Simulation summary

## chalcopyrite silver aluminium telluride, Al-site vacancy, in the growth regime where the defect forms most readily
r2SCAN+rVV10 with HSE06 band edges results
formation energy with Fermi level at valence band top (charge +3): 2.31 eV
formation energy with Fermi level at valence band top (charge +2): 2.26 eV
formation energy with Fermi level at valence band top (charge +1): 2.31 eV
formation energy with Fermi level at valence band top (charge 0): 1.83 eV
formation energy with Fermi level at valence band top (charge -1): 2.24 eV
formation energy with Fermi level at valence band top (charge -2): 3.12 eV

## Ba<sub>10</sub>Bi<sub>7</sub>O<sub>30</sub>Sb<sub>3</sub> (P-1, #2), N atom occupying an O lattice site, 2i site at (0.37, 0.57, 0.12), under the growth conditions most favorable for the defect
r2SCAN with HSE06 band edges results
formation energy with Fermi level at valence band top (charge -1): 5.14 eV

## Ca<sub>3</sub>HfN<sub>6</sub>Zr<sub>2</sub> (C2/m, #12), Li atom occupying a Ca lattice site, Wyckoff site 2a, (x, y, z) = (0, 0, 0), atomic chemical potentials minimizing the defect formation energy
r2SCAN with HSE06 band edges results
formation energy with Fermi level at valence band top (charge 0): 1.76 eV
formation energy with Fermi level at valence band top (charge -1): 1.76 eV

## Sc2TeSe2 (Immm), Br on Se's site, in the growth that favours it most
r2SCAN+rVV10 with HSE06 band edges results
formation energy with Fermi level at valence band top (charge +1): -0.64 eV
formation energy with Fermi level at valence band top (charge 0): 0.69 eV